Computed values

## orthorhombic BiF₃ (bismuth trifluoride) (Cmcm)
BEEF-vdW results
cell volume V: 233.3 Å³
number of atoms in the cell: 16
volume per atom: 14.58 Å³

## triclinic C₄H₅NO₄Se (P-1)
r2SCAN+D3(BJ) results
remark: doubtful: it relaxed to a cell whose proportions differ from the given one's by over 8%
cell volume V (30 atoms): 309.7 Å³

## RaPbO3 (Pm-3m)
r2SCAN results
cell volume V: 81.55 Å³
number of formula units Z: 1
volume per atom: 16.31 Å³

## cubic Lu₂Pb₂O₇ (Fd-3m)
r2SCAN results
cell volume V (Z = 8): 1177 Å³
volume per atom: 13.38 Å³

## rhombohedral Rh₃PtCo₄ (R3m)
MACE-MPA-0 (machine-learned potential) results
cell volume V (hexagonal axes): 314.7 Å³
number of formula units Z: 3

## B2 cobalt monosilicide
PBE results
cell volume V: 21.57 Å³
number of formula units Z: 1
volume per atom: 10.79 Å³

## trigonal NiRu (P3m1)
PBE results
cell volume V (6 atoms): 75.39 Å³
volume per atom: 12.57 Å³

## hexagonal AgBaP (P6₃/mmc)
PBEsol results
cell volume V (Z = 2): 150.2 Å³